First-principles data

crystal  symmetry  system  functional  result
C₅H₁₁NO₂S  C2/c  -  r2SCAN+rVV10 shifted to the HSE06 gap  refractive index at 589 nm for light polarized at 31° to a 1.65; index of refraction along b at a wavelength of 589 nm 1.65; refractive index n for 589 nm light polarised at 28° to the c axis 1.70
SrZnTeO₅  C2/c  holes  r2SCAN+SOC  thermopower S with 1e+18 carriers/cm³ at 900 K 838 μV K⁻¹; thermopower S with 1e+19 carriers/cm³ at 900 K 639 μV K⁻¹; thermopower S with 1e+20 carriers/cm³ at 900 K 441 μV K⁻¹; thermopower S with 1e+21 carriers/cm³ at 900 K 242 μV K⁻¹